Computed values

W-Co compound WCo2 (Fd-3m) / TM / near-Fermi-level density of states (DOS, window half-width ≈ 0.2 eV) 1.577 states/eV per atom / spin polarisation of the electronic states near the Fermi level -23.18 % / highest spin moment of any atom 0.644 μB
Ru-Pt-Ni compound Ru3Pt2Ni (P4/mmm), biaxially strained by +1.5% in the (100) plane, cell otherwise fixed / r²SCAN / near-Fermi-level density of states (DOS, window half-width ≈ 0.2 eV) 1.262 states/eV per atom / strain energy Es 12.42 meV/atom / average of the two in-plane principal stresses (tension taken as positive) 9.261 GPa
strontium zirconium nitride SrZrN2 (R-3m), n-type carriers / HSE06 with spin–orbit coupling / peak thermoelectric power factor per relaxation time at 300 K 9.8 ×10¹⁰ W/(m K² s) / peak thermoelectric power factor per relaxation time at 600 K 27 ×10¹⁰ W/(m K² s) / peak thermoelectric power factor per relaxation time at 900 K 48 ×10¹⁰ W/(m K² s)
sodium chromium vanadium sulfide Na3CrV3S8 (R3m) / r²SCAN / electronic DOS at the Fermi energy 0.24 per eV per atom